ZnGa2O4 spinel, Mg_Ga
functional: r2SCAN with HSE06 band edges
remark: further charges may be stable
emission width at 300 K (electron capture at charge 0): 0.63 eV

clinocervantite (SbO2), N_O, Wyckoff position 8f (0.09, 0.09, 0.97)
functional: r2SCAN with HSE06 band edges
emission width at 300 K (electron capture at charge 0): 0.54 eV

orthorhombic BaCaZnP2 in Cmc2_1, C_P, site at 0 0.16 0.55, multiplicity 4, Wyckoff letter a
functional: r2SCAN+rVV10 with HSE06 band edges
emission width at 300 K (electron capture at charge 0): 0.30 eV

orthorhombic Mg2(SeO3)F2 in Pnma, V_O, Wyckoff site 4c, atomic coordinates 0.16, 0.25, 0.1
functional: r2SCAN with HSE06 band edges
remark: further charges may be stable
emission width at 300 K (electron capture at charge +1): 0.75 eV

rhombohedral AgTaO3 in R-3c, C_O
functional: r2SCAN with HSE06 band edges
remark: further charges may be stable
emission width at 300 K (hole capture at charge -2): 0.51 eV

anorpiment (As2S3) in P-1, interstitial H
functional: r2SCAN+rVV10 with HSE06 band edges
emission width at 300 K (hole capture at charge 0): 0.41 eV

orthorhombic YMgInS4 in Imma, Ca_Y
functional: r2SCAN with HSE06 band edges
remark: further charges may be stable
emission width at 300 K (electron capture at charge 0): 0.43 eV

pyrope garnet Mg3Al2Si3O12, Mn_Mg
functional: r2SCAN with HSE06 band edges
remark: Its formation energy is below zero at every Fermi level, so either the crystal takes up this defect in bulk, or a competing phase that would limit it isn't listed
emission width at 300 K (electron capture at charge +1): 0.85 eV

tetragonal Cu2BeSiSe4 in I-42m, Ni_Cu
functional: r2SCAN with HSE06 band edges
remark: further charges may be stable
emission width at 300 K (hole capture at charge -1): 0.22 eV

CsPrS2 in R-3m, P on S's site
functional: r2SCAN+rVV10 with HSE06 band edges
remark: further charges may be stable
emission width at 300 K (electron capture at charge 0): 0.41 eV

Na3ScF6 in P21/c, F vacancy, site 4e at 0.15 0.18 0.45
functional: r2SCAN with HSE06 band edges
emission width at 300 K (hole capture at charge 0): 0.87 eV

rhombohedral ordered Ga0.25Al1.75O3 in R-3, Mg_Ga
functional: r2SCAN with HSE06 band edges
remark: further charges may be stable
emission width at 300 K (electron capture at charge 0): 0.80 eV